First-principles data

crystal; symmetry; method; remark; result
ZnBeTe2; I-42d; HSE06+D3; -; net magnetisation per formula unit 0.00 Bohr magnetons
Ti2GaN; P63/mmc; r2SCAN+rVV10; -; total magnetic moment 0.00 μB per formula unit
AsTe2; C2/m; r2SCAN+rVV10; -; net magnetic moment 0.00 μB per formula unit
rhombohedral FeF3; R-3c; PBEsol; not the ground state; total spin moment 5.00 μB/formula unit
sodium hexafluorochromate(III); R-3; r2SCAN+U; -; total spin moment 3.0 μB/formula unit
gallium(III) sulfide; R3m; rev-vdW-DF2; -; net magnetic moment 0.00 μB per formula unit
YMn2P2; I4/mmm; r2SCAN+rVV10; the magnetic order is undecided; total magnetic moment 0.00 μB per formula unit
Mg4SnAs4; Pnma; r2SCAN+rVV10; -; magnetic moment 0.00 μB per formula unit
CuBe2GaS4; I-4; HSE06; -; total magnetic moment 0.00 μB/formula unit
VSn3O8; Immm; optB86b-vdW+U; another spin order may be lower; net magnetisation per formula unit 1.00 Bohr magnetons
Pb3VBr2Cl6; C2/m; r2SCAN+U+rVV10; -; total magnetic moment per formula unit 0.00 μB
CoFe; Cmmm; PBE; -; total magnetic moment 4.27 μB/formula unit
Mn2C; I4/mcm; r2SCAN+SOC; another spin order may be lower; magnetic moment per formula unit 5.09 μB
vanadium sesquioxide; R-3; r2SCAN; "doubtful: it relaxed to a cell whose proportions differ from the given one's by over 8%; another spin order may be lower"; total spin moment 4.0 μB/formula unit
Ni3Pb2Si; P63/mmc; r2SCAN; -; magnetic moment per formula unit 0.00 μB
Ca8H; Fm-3m; r2SCAN; -; total magnetic moment 0.00 μB per formula unit
Nb4SbS8; Pmma; r2SCAN+rVV10; -; magnetic moment 0.00 μB per formula unit
PbCr2O8; P-3m1; r2SCAN+rVV10; -; net moment 0.00 μB/formula unit
RbSrLuTeO6; F-43m; r2SCAN; -; net moment per formula unit 0.00 μB
Co2AlGe; P4/mmm; optB88-vdW; -; net moment 1.20 μB/formula unit
Tl3TaTeS3; R3m; r2SCAN+rVV10; -; net moment 0.00 μB/formula unit
Ba2ZrVS6; P-3m1; PBE; another spin order may be lower; total spin moment 0.56 μB per formula unit
Rb2PtSnSe4; I4/mcm; r2SCAN+rVV10; -; magnetic moment per formula unit 0.00 μB
NbVBr6; I4/mmm; r2SCAN; -; total spin moment 0.00 μB per formula unit
Fe2NiIrPt; Cm; r2SCAN; -; magnetic moment 8.44 μB/formula unit
HgCdS2; P3m1; HSE06; -; net moment per formula unit 0.00 μB
PbCoF8; R-3; r2SCAN; -; magnetic moment per formula unit 0.00 μB
barium zirconium selenide; Cmc21; r2SCAN+rVV10; -; net moment per formula unit 0.00 μB
Zr5BN4; I4/m; r2SCAN; -; net magnetic moment 0.00 μB/formula unit
BaHgSe2; Pnma; r2SCAN+rVV10; -; net magnetic moment 0.00 μB per formula unit
AuNi2; Immm; PBEsol; other calculations of this phase find no net moment; magnetic moment 0.95 μB/formula unit
NpPt; Cmcm; optB88-vdW; other calculations of this phase find no net moment; net moment 3.86 μB/formula unit